Computed values

DFT-r2SCAN run on intermetallic Y₃Ir₂PdSn₃ (P-62m) finished: shear modulus of elasticity = 52 GPa, elastic modulus (E) = 136 GPa
HSE06@PBE run on cristobalite-type BPO₄ (I-4), (100) in-plane biaxial strain of +2% finished: calculated bandgap = 9.30 eV